DFT results

In2Ga2As3P (No. 156) by r²SCAN -> cell volume 199.4 Å³, number of atoms in the cell 8
K4SiGeP4 (I222) by r²SCAN -> cell volume 555.9 Å³, number of atoms in the cell 20
BiPd2ZrS6 (No. 2) by r2SCAN+rVV10 -> cell volume 1809 Å³, number of atoms in the cell 80
LaCo5P3 (No. 63) by r²SCAN -> cell volume 471.2 Å³, number of atoms in the cell 36
Y2Pt6Al (No. 12) by PET-OMat-S (machine-learned potential) -> cell volume (18 atoms) 329.0 Å³
tetragonal PbTiO3 by GGA-PBEsol -> cell volume (5 atoms) 62.93 Å³, volume per atom 12.59 Å³
Cs2H4AsP (No. 44) by PET-OMat-S+D3(BJ) (machine-learned potential) -> cell volume 356.2 Å³, number of formula units Z 2
MgTiIrPt (No. 119) by OFR2 -> cell volume 118.7 Å³, number of formula units Z 2, volume per atom 14.84 Å³
cuprite (Cu2O) by RPBE -> cell volume (6 atoms) 83.93 Å³
Li2MoO3 (C2/m) by r2SCAN+U -> cell volume (Z = 4) 223.7 Å³
Ag (No. 139) by LDA -> cell volume (2 atoms) 32.25 Å³
NaPd (Fd-3m) by MACE-MPA-0 (machine-learned potential) -> cell volume (16 atoms) 299.9 Å³, volume per atom 18.74 Å³
SrIn (No. 221) by GGA-PBEsol -> cell volume 64.04 Å³, number of formula units Z 1
Hf3ZrS4Se4 (No. 156) by PBE+D3(BJ) -> cell volume (12 atoms) 275.1 Å³
ScGaN2 (P4/mmm) by WC -> cell volume 42.36 Å³, number of formula units Z 1
Cu4Te2SCl (I-42m) by r²SCAN -> cell volume 342.2 Å³, number of formula units Z 2, volume per atom 21.39 Å³
Hf2SSe2Te (P3m1) by rev-vdW-DF2 -> cell volume 152.5 Å³, number of formula units Z 1
MnFeAl (No. 194) by r²SCAN -> cell volume 80.10 Å³, number of atoms in the cell 6
In2AlSb3 (No. 8) by rev-vdW-DF2 -> cell volume 411.2 Å³, number of formula units Z 2
SnGeSb4Te8 (C2/m) by rev-vdW-DF2 -> cell volume 891.4 Å³, number of formula units Z 2
Hg2ZnTe3 (P-3m1) by LDA -> cell volume (Z = 1) 151.5 Å³
CrPaO5 (No. 57) by r²SCAN -> cell volume (Z = 4) 374.9 Å³
WMo2S2Se4 (No. 8) by rVV10 -> cell volume 367.5 Å³, number of formula units Z 2
Cu2HgSiSeTe3 (No. 9) by GGA-PBEsol -> cell volume (32 atoms) 841.6 Å³
ordered Hf0.5Zr0.5O2 (No. 59) by r²SCAN -> cell volume (12 atoms) 133.4 Å³
SrCaPt3Zn (No. 160) by HSE12s -> cell volume (hexagonal axes) 346.7 Å³, number of formula units Z 3, volume per atom 19.26 Å³
cubic perovskite EuTiO3 by revPBE+D3 -> cell volume 59.30 Å³, number of atoms in the cell 5
Fr2TeCl6 (No. 225) by PET-MAD-S 1.6 (machine-learned potential) -> cell volume (36 atoms) 1136 Å³
ZrSnSe3 (Pnma) by r2SCAN+rVV10 -> cell volume (Z = 4) 542.4 Å³
NaIF6 (No. 148) by HSE06 (remark: doubtful: it relaxed to a cell whose proportions differ from the given one's by over 8%) -> cell volume (hexagonal axes) 466.2 Å³, number of formula units Z 3, volume per atom 19.43 Å³
Co5Si2B (No. 140) by GGA-PBE -> cell volume 322.9 Å³, number of formula units Z 4, volume per atom 10.09 Å³
RuRh2CoAl4 (No. 166) by r²SCAN -> cell volume (hexagonal axes) 305.9 Å³, number of formula units Z 3, volume per atom 12.74 Å³